compound  symmetry  theory  result
CaAgScS3  P21/m, no. 11  r²SCAN  rms displacement at 298 K (Ag, a) 0.256 Å; rms displacement at 298 K (Ag, b) 0.230 Å; rms displacement at 298 K (Ag, c) 0.123 Å; rms displacement at 298 K (Ca, a) 0.115 Å; rms displacement at 298 K (Ca, b) 0.097 Å; rms displacement at 298 K (Ca, c) 0.127 Å
perovskite CaHfO3  -  r²SCAN  density 6.98 g/cm³; energy above competing phases -38 meV/atom; cohesive energy 7.05 eV/atom
NiRh4Ge2  R-3m, no. 166  r²SCAN  permittivity at 633 nm (ε1) -2.0; permittivity at 633 nm (ε2) 22
FeTcF6  P-1  r2SCAN+U  mean Bader basin volume (Fe) 9.5 Å³; mean Bader basin volume (Tc) 10.4 Å³; mean Bader basin volume (F) 14.2 Å³